DFT results

rhombohedral RbDyS2 (R-3m)
functional: r2SCAN+rVV10
electron effective mass m_n* (density of states): 1.3 m0
effective density of states for electrons at T = 300 K: 3.8e+19 cm⁻³
energy offset of the second conduction band from the first: 2.71 eV
effective hole mass: 0.86 m0
valence band DOS mass: 1.8 m0
VB effective density of states at 300 K: 5.8e+19 cm⁻³

Cd(C4H3N2Cl)2(SCN)2 (P-1)
functional: r2SCAN+rVV10
electron effective mass m_n* (density of states): 3.9 m0
effective density of states for electrons at T = 300 K: 1.9e+20 cm⁻³
energy offset of the second conduction band from the first: 0.09 eV
effective hole mass: 6.3 m0
valence band DOS mass: 12 m0
VB effective density of states at 300 K: 1e+21 cm⁻³

monoclinic RbFeCl3 (C2/c)
functional: r2SCAN+U
electron effective mass m_n* (density of states): 15 m0
effective density of states for electrons at T = 300 K: 1.5e+21 cm⁻³
E(next same-spin CB) − E(lowest CB): 0.13 eV
valence band DOS mass: 18 m0
VB effective density of states at 300 K: 1.9e+21 cm⁻³
splitting between the top valence band and the next same-spin band: 0.41 eV

hexagonal GdTmH2Cl4 (P-6m2)
functional: r2SCAN+rVV10
electron effective mass m_n* (density of states): 18 m0
effective density of states for electrons at T = 300 K: 1.9e+21 cm⁻³
E(next same-spin CB) − E(lowest CB): 0.00 eV
effective hole mass: 2.6 m0
valence band DOS mass: 2.9 m0
VB effective density of states at 300 K: 1.2e+20 cm⁻³

ZnCrSnF6 (Cc)
functional: r2SCAN+U
electron effective mass m_n* (density of states): 0.95 m0
effective density of states for electrons at T = 300 K: 2.3e+19 cm⁻³
E(next same-spin CB) − E(lowest CB): 0.37 eV
separation between the spin-up and spin-down conduction band minima: 0.21 eV
effective hole mass: 34 m0
valence band DOS mass: 10 m0

Bi2Fe4O9 (Pbam)
functional: r2SCAN+U
electron effective mass m_n* (density of states): 24 m0
effective density of states for electrons at T = 300 K: 2.9e+21 cm⁻³
E(next same-spin CB) − E(lowest CB): 0.00 eV
effective hole mass: 2.8 m0
valence band DOS mass: 2.2 m0
VB effective density of states at 300 K: 8.3e+19 cm⁻³

orthorhombic MgZn2O3 (Imm2)
functional: r²SCAN
electron effective mass m_n* (density of states): 0.27 m0
effective density of states for electrons at T = 300 K: 3.6e+18 cm⁻³
effective hole mass: 1.6 m0
valence band DOS mass: 2.7 m0
VB effective density of states at 300 K: 1.1e+20 cm⁻³
energy offset between the first and second valence bands: 0.02 eV

tetragonal AgAlSiTe4 (I-4)
functional: r2SCAN+rVV10
electron effective mass m_n* (density of states): 0.48 m0
effective density of states for electrons at T = 300 K: 8.3e+18 cm⁻³
energy offset of the second conduction band from the first: 0.82 eV
effective hole mass: 0.66 m0
valence band DOS mass: 1.7 m0
VB effective density of states at 300 K: 5.6e+19 cm⁻³

tetragonal GaCrSbO6 (P42nm)
functional: r2SCAN+U
electron effective mass m_n* (density of states): 9.4 m0
effective density of states for electrons at T = 300 K: 7.3e+20 cm⁻³
E(next same-spin CB) − E(lowest CB): 0.00 eV
effective hole mass: 7.6 m0
valence band DOS mass: 5.1 m0
VB effective density of states at 300 K: 2.9e+20 cm⁻³

trigonal KYSnBr6 (P-31c)
functional: r2SCAN+rVV10
electron effective mass m_n* (density of states): 12 m0
effective density of states for electrons at T = 300 K: 1e+21 cm⁻³
energy offset of the second conduction band from the first: 0.00 eV
effective hole mass: 11 m0
valence band DOS mass: 15 m0
VB effective density of states at 300 K: 1.5e+21 cm⁻³

monoclinic K2(SH)(SeH) (Pm)
functional: r²SCAN
electron effective mass m_n* (density of states): 0.41 m0
effective density of states for electrons at T = 300 K: 6.6e+18 cm⁻³
energy offset of the second conduction band from the first: 0.51 eV
effective hole mass: 1.9 m0
valence band DOS mass: 2.7 m0
VB effective density of states at 300 K: 1.1e+20 cm⁻³

cubic CsLi3Sr4Cl12 (Im-3)
functional: r2SCAN+rVV10
electron effective mass m_n* (density of states): 0.43 m0
effective density of states for electrons at T = 300 K: 7e+18 cm⁻³
energy offset of the second conduction band from the first: 0.86 eV
effective hole mass: 5.6 m0
valence band DOS mass: 9.3 m0
VB effective density of states at 300 K: 7.1e+20 cm⁻³

RbNaZrCl6 (P-31c)
functional: r2SCAN+rVV10
electron effective mass m_n* (density of states): 12 m0
effective density of states for electrons at T = 300 K: 1e+21 cm⁻³
energy offset of the second conduction band from the first: 0.00 eV
effective hole mass: 26 m0
valence band DOS mass: 27 m0
VB effective density of states at 300 K: 3.5e+21 cm⁻³

ZnGa2TeO6 (C2/c)
functional: r²SCAN
electron effective mass m_n* (density of states): 1.3 m0
effective density of states for electrons at T = 300 K: 3.9e+19 cm⁻³
energy offset of the second conduction band from the first: 1.24 eV
effective hole mass: 3.9 m0
valence band DOS mass: 8.5 m0
VB effective density of states at 300 K: 6.2e+20 cm⁻³

triclinic C12H15Br3 (P-1)
functional: r2SCAN+rVV10
electron effective mass m_n* (density of states): 2.7 m0
effective density of states for electrons at T = 300 K: 1.1e+20 cm⁻³
energy offset of the second conduction band from the first: 0.09 eV
effective hole mass: 2.5 m0
valence band DOS mass: 3.2 m0
VB effective density of states at 300 K: 1.4e+20 cm⁻³

monoclinic Rb2VS3 (C2/m)
functional: r2SCAN+rVV10
electron effective mass m_n* (density of states): 3.2 m0
effective density of states for electrons at T = 300 K: 1.5e+20 cm⁻³
energy offset of the second conduction band from the first: 0.42 eV
effective hole mass: 4.1 m0
valence band DOS mass: 8.4 m0
VB effective density of states at 300 K: 6.2e+20 cm⁻³

cubic NaSbF6 (Fm-3m)
functional: r²SCAN
electron effective mass m_n* (density of states): 0.89 m0
effective density of states for electrons at T = 300 K: 2.1e+19 cm⁻³
energy offset of the second conduction band from the first: 4.24 eV
effective hole mass: 7.5 m0
valence band DOS mass: 24 m0
VB effective density of states at 300 K: 3e+21 cm⁻³

Ra2HgO2Br2 (C2/m)
functional: r2SCAN+rVV10
electron effective mass m_n* (density of states): 0.44 m0
effective density of states for electrons at T = 300 K: 7.3e+18 cm⁻³
energy offset of the second conduction band from the first: 1.49 eV
effective hole mass: 5.4 m0
valence band DOS mass: 14 m0
VB effective density of states at 300 K: 1.3e+21 cm⁻³

Cs2VH4F10 (P21/c)
functional: r2SCAN+U
electron effective mass m_n* (density of states): 24 m0
effective density of states for electrons at T = 300 K: 2.9e+21 cm⁻³
E(next same-spin CB) − E(lowest CB): 0.00 eV
separation between the spin-up and spin-down conduction band minima: 0.75 eV
valence band DOS mass: 19 m0
VB effective density of states at 300 K: 2.1e+21 cm⁻³

monoclinic NaLaCl4 (C2/c)
functional: r2SCAN+rVV10
electron effective mass m_n* (density of states): 44 m0
effective density of states for electrons at T = 300 K: 7.4e+21 cm⁻³
energy offset of the second conduction band from the first: 0.00 eV
effective hole mass: 2.5 m0
valence band DOS mass: 3.6 m0
VB effective density of states at 300 K: 1.7e+20 cm⁻³

tetragonal Li3AuO3 (P42/mnm)
functional: r²SCAN
electron effective mass m_n* (density of states): 2.8 m0
effective density of states for electrons at T = 300 K: 1.2e+20 cm⁻³
energy offset of the second conduction band from the first: 0.00 eV
effective hole mass: 2.1 m0
valence band DOS mass: 3.9 m0
VB effective density of states at 300 K: 1.9e+20 cm⁻³

monoclinic Ag3PbF7 (Cm)
functional: r²SCAN
electron effective mass m_n* (density of states): 0.52 m0
effective density of states for electrons at T = 300 K: 9.4e+18 cm⁻³
energy offset of the second conduction band from the first: 3.18 eV
effective hole mass: 11 m0
valence band DOS mass: 14 m0
VB effective density of states at 300 K: 1.3e+21 cm⁻³

tetragonal Sr2FeO3Cl (P4/nmm)
functional: r2SCAN+U
electron effective mass m_n* (density of states): 18 m0
effective density of states for electrons at T = 300 K: 1.9e+21 cm⁻³
E(next same-spin CB) − E(lowest CB): 0.00 eV
effective hole mass: 1.2 m0
valence band DOS mass: 4.1 m0
VB effective density of states at 300 K: 2.1e+20 cm⁻³

monoclinic KNiTiS3 (P21/m)
functional: r²SCAN
electron effective mass m_n* (density of states): 3.7 m0
effective density of states for electrons at T = 300 K: 1.8e+20 cm⁻³
E(next same-spin CB) − E(lowest CB): 0.05 eV
effective hole mass: 1.4 m0
valence band DOS mass: 3.4 m0
VB effective density of states at 300 K: 1.6e+20 cm⁻³

tetragonal ScPaGe2O8 (I-4m2)
functional: r²SCAN
electron effective mass m_n* (density of states): 32 m0
effective density of states for electrons at T = 300 K: 4.6e+21 cm⁻³
energy offset of the second conduction band from the first: 0.00 eV
effective hole mass: 1.9 m0
valence band DOS mass: 8.9 m0
VB effective density of states at 300 K: 6.6e+20 cm⁻³

YAlSe3 (Pm)
functional: r2SCAN+rVV10
electron effective mass m_n* (density of states): 0.67 m0
effective density of states for electrons at T = 300 K: 1.4e+19 cm⁻³
energy offset of the second conduction band from the first: 0.76 eV
effective hole mass: 0.97 m0
valence band DOS mass: 1.9 m0
VB effective density of states at 300 K: 6.4e+19 cm⁻³

monoclinic TlAgFe2Br8 (C2/m)
functional: r2SCAN+U+rVV10
electron effective mass m_n* (density of states): 13 m0
effective density of states for electrons at T = 300 K: 1.1e+21 cm⁻³
E(next same-spin CB) − E(lowest CB): 0.00 eV
effective hole mass: 3.4 m0
valence band DOS mass: 2.5 m0
VB effective density of states at 300 K: 1e+20 cm⁻³

triclinic CrSn(BO3)2 (P-1)
functional: r2SCAN+U
electron effective mass m_n* (density of states): 0.74 m0
effective density of states for electrons at T = 300 K: 1.6e+19 cm⁻³
E(next same-spin CB) − E(lowest CB): 0.60 eV
effective hole mass: 28 m0
valence band DOS mass: 16 m0
VB effective density of states at 300 K: 1.7e+21 cm⁻³

tetragonal CdTh2N2Se2 (P42/nmc)
functional: r²SCAN
electron effective mass m_n* (density of states): 0.28 m0
effective density of states for electrons at T = 300 K: 3.7e+18 cm⁻³
energy offset of the second conduction band from the first: 0.12 eV
effective hole mass: 0.91 m0
valence band DOS mass: 1.4 m0
VB effective density of states at 300 K: 4e+19 cm⁻³